Within PET-MAD-S 1.6 (machine-learned potential), potassium mercury fluoride (KHgF) (space group P4/nmm) is found to have a cell volume (Z = 2) of 145.2 Å³.
Within LAK, Al₄P₃N (space group Pm3̄m) is found to have a unit cell volume (8 atoms) of 114.1 Å³ and a volume per atom of 14.27 Å³.
Within r2SCAN, hafnium niobium titanium carbide (HfNbTi₂C₄) (space group Pmm2) is found to have a cell volume of 88.17 Å³ and a number of formula units Z of 1.
strontium technetium fluoride (SrTcF₆) (space group R3̄m) was studied in r2SCAN, where its unit cell volume (hexagonal axes) equals 321.6 Å³ and its number of formula units Z equals 3.
ReGa intermetallic (space group P4/nmm) was studied in PBE, where its cell volume (Z = 2) equals 58.60 Å³.
Hf₃S₄Se₂ (space group P3m1) was studied in optB86b-vdW, where its unit-cell volume (Z = 1) equals 206.6 Å³ and its volume per atom equals 22.96 Å³.
Within r2SCAN, calcium yttrium rhodium arsenide (CaYRh₂As₂) (space group P3̄m1) is found to have a volume of the conventional unit cell (6 atoms) of 122.5 Å³.
Nb3V2Fe (space group P2/m) was studied in r2SCAN, where its unit cell volume (Z = 1) equals 90.26 Å³ and its volume per atom equals 15.04 Å³.
CH₄N₂Se (space group P4/nmm) was studied in MACE-MPA-0+D3(BJ) (machine-learned potential) (remark: doubtful: it relaxed to a cell whose proportions differ from the given one's by over 8%), where its cell volume V (16 atoms) equals 190.4 Å³.
Fe7Os (space group Im-3m) was studied in r2SCAN, where its unit cell volume (Z = 2) equals 195.4 Å³.
BaSc2O4 (space group Fd-3m) was studied in r2SCAN, where its volume of the unit cell (56 atoms) equals 842.2 Å³.
scandium titanium germanide (ScTiGe) (space group P4/nmm) was studied in PBEsol, where its unit cell volume (6 atoms) equals 107.9 Å³ and its volume per atom equals 17.99 Å³.
Within r2SCAN-L, PdPt₃GeSi₃ (space group R3m) is found to have a cell volume (hexagonal axes, Z = 3) of 370.4 Å³.
Within r2SCAN, strontium vanadium hydride (SrV₂H₆) (space group P6/mmm) is found to have a conventional cell volume (9 atoms) of 93.42 Å³ and a volume per atom of 10.38 Å³.
Within r2SCAN, NbVCrAl intermetallic (space group Ama2) is found to have a volume of the conventional unit cell of 230.4 Å³ and a number of formula units Z of 4.
Be2(NH3)B2N2F4 (space group P1) was studied in r2SCAN+rVV10, where its cell volume V (28 atoms) equals 281.1 Å³.
V5Ni (space group Cmmm) was studied in r2SCAN, where its unit cell volume equals 152.8 Å³ and its number of atoms in the cell equals 12.
MnCo₃ intermetallic (space group P4/mmm) was studied in r2SCAN, where its cell volume equals 46.08 Å³ and its number of atoms in the cell equals 4.
Within PBEsol, Zn₃SeTe₂ (space group P3m1) is found to have a unit cell volume (12 atoms) of 313.0 Å³.
rubidium samarium yttrium sulfide (Rb₃SmY₂S₆) (space group C2/m) was studied in r2SCAN+rVV10, where its unit-cell volume (Z = 2) equals 656.9 Å³ and its volume per atom equals 27.37 Å³.
double perovskite Cs₂AgGaBr₆ (space group Fm3̄m) was studied in HSEsol, where its unit cell volume (40 atoms) equals 1224 Å³.
La₃Au₄ intermetallic (space group R3̄) was studied in r2SCAN, where its unit-cell volume (hexagonal axes, 42 atoms) equals 1081 Å³ and its volume per atom equals 25.73 Å³.
zinc-blende AlP (space group F4̄3m) was studied in GFN1-xTB (tight binding), where its cell volume V (Z = 4) equals 172.0 Å³.
Within r2SCAN, KHg₄Ga₅Se₆S₆ (space group P1) is found to have a cell volume (22 atoms) of 561.2 Å³ and a volume per atom of 25.51 Å³.